| crystal | space group | functional | ER of the wire-grid polarizer (WGP) at 248 nm [dB] | pass-axis transmittance of the wire grid at 248 nm [%] |
|---|---|---|---|---|
| LiCuMgGeTe4 | I-4 | Meep, on r2SCAN with the gap of HSE06 | 45.0 | 42 |